Computed values

## CdCN₂ (R3̄m, rhombohedral), under biaxial strain of +0.5% in the (0001) plane
r2SCAN meta-GGA results
lowest optical phonon at the zone centre (negative if imaginary): 191.7 cm⁻¹
mean electronic relative permittivity: 4.136
long-wavelength refractive index (mean over directions): 2.034
birefringence (extraordinary less ordinary index): 0.644

## Ba4SrAu2S7O (Cm), +1.5% biaxial strain in the (100) plane
HSE06 hybrid DFT results
lowest optical phonon at the zone centre (negative if imaginary): 42.72 cm⁻¹

## ordered Hg₀.₅Zn₀.₅S₀.₅Te₀.₅ (I2₁2₁2₁, orthorhombic), uniaxial strain ε = +1.5% along [001]
DFT (PBEsol) results
lowest optical phonon at the zone centre (negative if imaginary): 33.62 cm⁻¹
mean lattice thermal conductivity at 300 K: 1.725 W/(m K)
mean lattice thermal conductivity at 300 K with a single isotope of each element: 1.740 W/(m K)

## ordered HgSe₀.₂₅Te₀.₇₅ (Pm, monoclinic), at the lattice parameters of Cd₄SeTe₃
PET-OMat-S (machine-learned potential) results
lowest optical phonon at the zone centre (negative if imaginary): 15.88 cm⁻¹

## BaAlGaPo₄ (I222, orthorhombic)
HSE06 hybrid DFT results
lowest optical phonon at the zone centre (negative if imaginary): 21.28 cm⁻¹

## Ti₆RhPd (Pm3̄, cubic)
DFT (PBEsol) results
lowest optical phonon at the zone centre (negative if imaginary): 120.0 cm⁻¹

## BeHg4Se5 (I-4), -1% biaxial strain in the (001) plane
DFT (PBEsol) results
lowest optical phonon at the zone centre (negative if imaginary): 26.40 cm⁻¹

## NaScW₂O₈ (I4̄, tetragonal)
HSE06 hybrid DFT results
lowest optical phonon at the zone centre (negative if imaginary): 84.21 cm⁻¹

## Cd₂YBiO₆ (R3, rhombohedral)
r2SCAN meta-GGA results
lowest optical phonon at the zone centre (negative if imaginary): 92.85 cm⁻¹

## HfMoSi₂C₄ (P3m1, trigonal), under biaxial strain of +2% in the (0001) plane
DFT (PBEsol) results
lowest optical phonon at the zone centre (negative if imaginary): 43.66 cm⁻¹

## Mg₂Ta₂Sc (I4/mmm, tetragonal)
SevenNet-0 (machine-learned potential) results
lowest optical phonon at the zone centre (negative if imaginary): 43.61 cm⁻¹

## Zn₃Ir (I4/mmm, tetragonal), at the lattice parameters of Zn₃Al
r2SCAN meta-GGA results
lowest optical phonon at the zone centre (negative if imaginary): 80.29 cm⁻¹
resistivity from phonons at 300 K (in the basal plane): 26.95 μΩ cm
resistivity from phonons at 300 K (along c): 20.21 μΩ cm
electron-phonon coupling constant λ: 0.738
electrons' mean free path at 300 K: 4.862 nm

## Sr₂Li₂MgO₂Se₂ (I4/mmm, tetragonal)
DFT (PBEsol) results
lowest optical phonon at the zone centre (negative if imaginary): 94.76 cm⁻¹
mean electronic relative permittivity: 4.849
long-wavelength refractive index (mean over directions): 2.202
birefringence (extraordinary less ordinary index): 0.068

## RbCa₂Cl₅ (Immm, orthorhombic)
HSE06 hybrid DFT results
lowest optical phonon at the zone centre (negative if imaginary): 33.62 cm⁻¹

## Mg3CdO4 (P-43m)
vdW-DF3-opt1 results
lowest optical phonon at the zone centre (negative if imaginary): 135.9 cm⁻¹

## CaNi₄GeP₂ (P4/mmm, tetragonal)
DFT (PBEsol) results
lowest optical phonon at the zone centre (negative if imaginary): 115.6 cm⁻¹
resistivity from phonons at 300 K (in the basal plane): 16.61 μΩ cm
resistivity from phonons at 300 K (along c): 25.88 μΩ cm
electron-phonon coupling constant λ: 0.315
electrons' mean free path at 300 K: 6.947 nm

## SiC (C2/m), -3.6% uniaxial strain along [100]
DFT (PBEsol) results
lowest optical phonon at the zone centre (negative if imaginary): 208.4 cm⁻¹

## Ba2LaNbO6 (I4/m), +0.8% uniaxial strain along [100]
PET-OMAD-S (machine-learned potential) results
lowest optical phonon at the zone centre (negative if imaginary): -76.26 cm⁻¹

## hexagonal close-packed Lu
BLYP results
lowest optical phonon at the zone centre (negative if imaginary): 67.54 cm⁻¹

## ScZrN₂ (P4/mmm, tetragonal)
PET-OMAD-S (machine-learned potential) results
lowest optical phonon at the zone centre (negative if imaginary): 249.4 cm⁻¹

## ordered Cd₀.₅Zn₀.₅Te (Pmm2, orthorhombic), under biaxial strain of -1% in the (001) plane
DFT (PBEsol) results
lowest optical phonon at the zone centre (negative if imaginary): 27.15 cm⁻¹

## NiSe2 (P-3m1)
rVV10 results
lowest optical phonon at the zone centre (negative if imaginary): 115.9 cm⁻¹

## RbK2LaCl6 (R3), +4.5% uniaxial strain along [0001]
r2SCAN meta-GGA results
lowest optical phonon at the zone centre (negative if imaginary): 50.51 cm⁻¹
mean electronic relative permittivity: 2.298
long-wavelength refractive index (mean over directions): 1.516
birefringence (extraordinary less ordinary index): 0.000

## WSTe (F4̄3m, cubic)
r2SCAN meta-GGA results
lowest optical phonon at the zone centre (negative if imaginary): -68.76 cm⁻¹

## SrAl4O7 (C2/c), +2% uniaxial strain along [010]
r2SCAN meta-GGA results
lowest optical phonon at the zone centre (negative if imaginary): 99.90 cm⁻¹
mean electronic relative permittivity: 2.656
long-wavelength refractive index (mean over directions): 1.630
experimental value: unstrained SrAl4O7 (C2/c): refractive index = 1.614 (at 589 nm, least principal value)

## Ag₂LiSbTe₄ (I4̄2m, tetragonal)
r2SCAN meta-GGA results
lowest optical phonon at the zone centre (negative if imaginary): 20.44 cm⁻¹

## Mn₂RhB₂ (Cmmm, orthorhombic)
r2SCAN meta-GGA results
lowest optical phonon at the zone centre (negative if imaginary): 195.4 cm⁻¹

## TiTaNiSi₅ (P4/mmm, tetragonal)
HSE12 results
lowest optical phonon at the zone centre (negative if imaginary): -174.0 cm⁻¹

## LiTcF6 (Fm-3m)
DFT (PBEsol) results
lowest optical phonon at the zone centre (negative if imaginary): 20.72 cm⁻¹

## ordered Ba₀.₅Ca₀.₅IrGe₃ (Amm2, orthorhombic)
r2SCAN meta-GGA results
lowest optical phonon at the zone centre (negative if imaginary): 77.07 cm⁻¹

## rhombohedral graphite (C) (R-3m)
DFT-LDA results
remark: doubtful: it relaxed to a cell whose proportions differ from the given one's by over 8%
lowest optical phonon at the zone centre (negative if imaginary): 821.1 cm⁻¹

## HfTaIn₄ (P4/mmm, tetragonal), (001) plane strained biaxially by +2%, remaining dimensions unchanged
DFT (PBEsol) results
lowest optical phonon at the zone centre (negative if imaginary): 60.85 cm⁻¹